crystal & space group & case & theory & result \\
\hline
Rb₅TlI₆ & #12 & - & r²SCAN+rVV10 & average atomic basin volume of rubidium from Bader analysis 30.6 Å³; average atomic basin volume of thallium from Bader analysis 35.5 Å³; average atomic basin volume of iodine from Bader analysis 62.2 Å³ \\
La₂MoMnSi₂C & #8 & - & r²SCAN & Mn NQCC (absolute value) 20.5 MHz; highest zero-field quadrupole resonance frequency of the Mn nuclei 5.50 MHz; Vzz(C) -2.60 ×10²¹ V/m²; EFG asymmetry parameter η at the C site 0.40 \\
CaIrGa₂Al₂ & #51 & - & r²SCAN & Vzz(Ca) -2.50 ×10²¹ V/m²; EFG asymmetry parameter η at the Ca site 0.77; Ca NQCC (absolute value) 2.47 MHz; highest zero-field quadrupole resonance frequency of the Ca nuclei 0.496 MHz; Vzz(Ga) 4.34 ×10²¹ V/m²; EFG asymmetry parameter η at the Ga site 0.53 \\
SrLaCuTe₂S & #63 & - & HSE06 + SOC & undoped electrical conductivity over relaxation time at 600 K 0.00011 ×10¹⁸ per Ω m s; undoped electrical conductivity over relaxation time at 900 K 0.0063 ×10¹⁸ per Ω m s \\
SrSnTe₂ & #123 & electron transport & HSE06 + SOC & largest ratio of power factor to scattering time at room temperature with a thermopower of at least 100 μV/K in magnitude 2.9 ×10¹⁰ W/(m K² s); largest ratio of power factor to scattering time at 600 K with a thermopower of at least 100 μV/K in magnitude 45 ×10¹⁰ W/(m K² s) \\
SrCuAs & #194 & point defect V_{Sr}, in the growth that favours it most & r²SCAN with HSE06 band edges & E_form at the VBM (q = 0) 0.86 eV; E_form at the VBM (q = -1) 0.87 eV; E_form at the VBM (q = -2) 0.91 eV \\
CoPdMnNi & P3m1 & 3 + 3 superlattice & r²SCAN & density of states within about 0.4 eV of the Fermi energy 0.853 states/eV per atom; spin polarization near the Fermi level -62.68 %; highest spin magnetic moment among all atomic sites 3.799 μ_B \\
Sr₂Mn(BO₃)₂ & #12 & - & r²SCAN+U & mean force-constant self-term for Sr 114 N/m; mean force-constant self-term for Mn 144 N/m; mean force-constant self-term for B 608 N/m; mean force-constant self-term for O 290 N/m \\
Sr₃Sn₂N₂ & #11 & - & r²SCAN+rVV10 & optical reflectivity R at 450 nm 33 %; optical reflectivity R at 550 nm 32 %; optical reflectivity R at 633 nm 32 %; optical reflectivity R at 650 nm 31 % \\
C₁₂H₁₈Co₃N₄O₁₈ & #2 & - & r²SCAN+U+rVV10 shifted to the HSE06 gap & principal refractive index at 589 nm (30° from a) 1.55; refractive index (589 nm, 9° from c) 1.94; n (λ = 589 nm, E at 36° to b) 1.95 \\
C₆H₆NNaO₃S & #14 & point defect F_{O}, site 4e at 0.09 0.24 0.46 & DD-RSH-CAM & E(+/−) - E_VBM 3.18 eV; E_CBM - E(+/−) 2.78 eV \\
Zn₂(HPO₃)₂·5H₂O & #2 & - & r²SCAN & B/G 2.26; longitudinal elastic wave velocity (vl) 4.22 km s⁻¹; shear sound velocity 2.23 km s⁻¹; mean sound velocity vm 2.49 km s⁻¹; Debye temperature θD 346 K; minimal lattice thermal conductivity (k_min) 1.0 W/(m K) \\